Simulation summary

- monolayer GeSe on Ti(10-10): r²SCAN+rVV10 with HSE06 band edges (remark: the sheet didn't stay whole; this method failed a lab check: a barrier's change between two contacts, against spectra) Ec − EF at the interface 0.898 eV, EF − Ev at the interface 0.972 eV
- holmium on top of boron phosphide (001): r²SCAN with HSE06 band edges (remark: this method failed a lab check: a barrier's change between two contacts on one III–V crystal; this method failed a lab check: a barrier's change between two nitrides or other such compounds on Si or Ge; 4f levels left out) Ec − EF at the interface 0.735 eV, EF − Ev at the interface 1.21 eV